First-principles data

V2WMn2 in R-3m was studied in MACE-MPA-0 (machine-learned potential), where its unit-cell volume (hexagonal axes, Z = 3) equals 195.7 Å³. RbAgHgTe2 in I-4m2 was studied in r2SCAN meta-GGA, where its unit-cell volume (10 atoms) equals 327.5 Å³. Within HSE06 hybrid DFT, FrK2AgAu2As2 in C2/m is found to have a cell volume V (16 atoms) of 482.5 Å³. wurtzite-kesterite Ag2ZnSiS4 was studied in r2SCAN-L, where its cell volume V equals 335.5 Å³ and its number of atoms in the cell equals 16. LaO(O2) in Cmcm was studied in r2SCANh, where its unit cell volume (Z = 4) equals 214.4 Å³. ZrSbPS2 in R3m was studied in r2SCAN+rVV10, where its cell volume (hexagonal axes, 15 atoms) equals 367.0 Å³. Y3Ni7Si2 in R-3m was studied in r2SCAN meta-GGA, where its conventional cell volume (hexagonal axes) equals 520.6 Å³ and its number of atoms in the cell equals 36. Within GGA-PBE, B2 MnZn in Pm-3m is found to have a unit cell volume of 27.69 Å³ and a number of atoms in the cell of 2. Co4Cu3Al7 in P3m1 was studied in EAM (force field) (remark: doubtful: it relaxed to a cell whose proportions differ from the given one's by over 8%), where its conventional cell volume (14 atoms) equals 195.0 Å³ and its volume per atom equals 13.93 Å³. MgTiF6 in R-3 was studied in r2SCAN meta-GGA, where its conventional cell volume (hexagonal axes) equals 317.5 Å³ and its number of atoms in the cell equals 24. TlAgHgCl5 in C2/c was studied in r2SCAN+rVV10, where its unit-cell volume equals 894.1 Å³ and its number of formula units Z equals 4. CrO(PO4) in Pnma was studied in HSE06+D3, where its cell volume equals 326.2 Å³ and its number of formula units Z equals 4. NaPbSeCl in R3m was studied in r2SCAN meta-GGA, where its volume of the unit cell (hexagonal axes, 12 atoms) equals 327.7 Å³. Within MACE-MPA-0 (machine-learned potential), La4Zr3O12 in R-3 is found to have a unit-cell volume (hexagonal axes, Z = 3) of 804.2 Å³ and a volume per atom of 14.11 Å³. Within r2SCAN meta-GGA, Ga5AlN6 in P31m is found to have a cell volume V (12 atoms) of 134.5 Å³. Na2NiSe2 in Cmc21 was studied in r2SCAN meta-GGA, where its volume of the conventional unit cell equals 424.0 Å³, its number of atoms in the cell equals 20 and its volume per atom equals 21.20 Å³. Within DFT-LDA, LaAgO2 in R-3m is found to have a cell volume V (hexagonal axes, Z = 3) of 224.6 Å³. Within r2SCAN meta-GGA, CaSiTeO6 in P312 is found to have a volume of the unit cell (9 atoms) of 106.5 Å³ and a volume per atom of 11.83 Å³. PrNi5 in P6/mmm was studied in r2SCAN meta-GGA, where its conventional cell volume equals 82.86 Å³ and its number of formula units Z equals 1. Within r2SCAN meta-GGA, MgAlCrS4 in Imma is found to have a unit cell volume (28 atoms) of 520.0 Å³. Within GGA-PBE, Ir is found to have a volume of the conventional unit cell of 58.05 Å³ and a number of atoms in the cell of 4. Within r2SCAN+rVV10, Na2Mg(CO3)2 in R-3 is found to have a unit cell volume (hexagonal axes, Z = 3) of 336.9 Å³ and a volume per atom of 10.21 Å³. ordered W0.5Mo0.5Se1.75Te0.25 in P3m1 was studied in GFN1-xTB (tight binding), where its unit cell volume equals 230.1 Å³ and its number of atoms in the cell equals 12. Within WC, LiHfCoGe in F-43m is found to have a conventional cell volume of 213.0 Å³ and a number of atoms in the cell of 16. NiAs-type BaO in P63/mmc was studied in GGA-PBEsol, where its cell volume V (Z = 2) equals 79.44 Å³ and its volume per atom equals 19.86 Å³. ScAs3Se2Te4 in R3m was studied in vdW-DF-cx, where its cell volume (hexagonal axes, Z = 3) equals 788.0 Å³ and its volume per atom equals 26.27 Å³. Within SCAN, FeB-type YPt in Pnma is found to have a volume of the conventional unit cell (Z = 4) of 174.3 Å³ and a volume per atom of 21.79 Å³. Ti5V in Amm2 was studied in r2SCAN meta-GGA, where its volume of the unit cell (Z = 2) equals 204.4 Å³. Within r2SCAN+rVV10, NbSnS4 in P-6m2 is found to have a unit-cell volume (Z = 1) of 127.1 Å³. Y3C in R-3m was studied in SG4, where its volume of the conventional unit cell (hexagonal axes, Z = 3) equals 296.1 Å³. Within vdW-DF-C09, Pb3ZnTe4 in P-43m is found to have a unit cell volume of 338.3 Å³ and a number of formula units Z of 1. In2TiO5 in Pnma was studied in HSE06 hybrid DFT, where its volume of the conventional unit cell equals 378.2 Å³ and its number of atoms in the cell equals 32.